Simulation summary

formula & symmetry & theory & formation enthalpy [eV/atom] & experiment \\
\hline
tetragonal TiPbO₃ & P4mm & HSE06 & -2.38 & formation enthalpy = -1195 kJ/mol (298 K) \\